DFT results

| crystal | symmetry | system | functional | result |
|---|---|---|---|---|
| CaPtGa2 | #63 | - | r2SCAN meta-GGA | colour CIELAB (L*) 77; colour CIELAB (a*) 3; colour CIELAB (b*) 1; colour CIELAB (C*) 3 |
| MnPdPtAl | F-43m | - | r2SCAN meta-GGA | electrons per atom (filled shells, Mn 3d) 5.5; band centre from the Fermi level (filled shells, Mn 3d) -3.39 eV; electrons per atom (filled shells, Pd 4d) 9.4; band centre from the Fermi level (filled shells, Pd 4d) -3.71 eV; electrons per atom (filled shells, Pt 5d) 9.1; band centre from the Fermi level (filled shells, Pt 5d) -4.03 eV |
| Ba3MgRu2O9 | P-3m1 | 99Ru Mössbauer spectrum | r2SCAN meta-GGA | isomer shift against Ru metal (Ru) 0.00 mm/s; quadrupole coupling (Ru) -0.05 mm/s; field gradient Vzz (Ru) -0.62 ×10²¹ V/m²; field gradient's asymmetry (Ru) 0.00 |
| Ba2MgPt4Sb3 | P-4m2 | - | r2SCAN meta-GGA | interband ε2 (0.5 eV) 45; interband ε2 (0.75 eV) 21; interband ε2 (1 eV) 15; interband ε2 (1.25 eV) 17; interband ε2 (1.5 eV) 15; interband ε2 (2 eV) 13 |
| Co2PtCu12Al | C2/m | neutral Al-on-Co antisite, 32-atom cell | GGA-PBEsol | density of states within about 0.4 eV of the Fermi level 0.558 states/eV per atom; spin polarisation near the Fermi level -39.43 %; net spin moment of the cell 4.194 μB; largest spin moment on one atom 1.430 μB |
| Tl2PtRh2Se6 | #12 | - | r2SCAN+rVV10 | volume 24.0 Å³/atom |
| W2SeS3 | Pm | - | r2SCAN+rVV10 | field gradient Vzz (Se) -7.34 ×10²¹ V/m²; field gradient's asymmetry (Se) 0.18 |
| FeMn3B2 | #42 | - | GGA-PBEsol | lowest optical phonon at the zone centre (negative if imaginary) 258.9 cm⁻¹ |